With r2SCAN, we obtain for magnesium sesquicarbide in Pnnm (+2% (001) biaxial strain) (remark: doubtful) a mh* (harmonic average over directions) of 1.218 mₑ.
With TASK, we obtain for NaLi2Rh3Te6 in R-3 a mh* (harmonic average over directions) of 0.588 mₑ.
With PBEsol, we obtain for AgAl2AsSe2 in I-4m2 a mh* (harmonic average over directions) of 0.280 mₑ, a Voigt–Reuss–Hill shear modulus of 22.64 GPa, a Young's modulus (Voigt–Reuss–Hill average) of 60.84 GPa, a c11 of 105.3 GPa and a c12 of 33.28 GPa.
With PBEsol, we obtain for ordered CaTe0.6S0.2Se0.2 in Cm a mh* (harmonic average over directions) of 0.339 mₑ, a Voigt–Reuss–Hill shear modulus of 29.40 GPa, a Young's modulus (Voigt–Reuss–Hill average) of 72.52 GPa, a Hill-averaged Poisson ratio of 0.233 and an aggregate compressional wave velocity VP of 4.539 km/s.